Calculated properties

Cs4AuH3 (Fmmm) (Fmm2 atomic arrangement) was studied in PBEsol, where its total-energy difference E − E(ordered Pmmm) equals 0.003 meV/atom.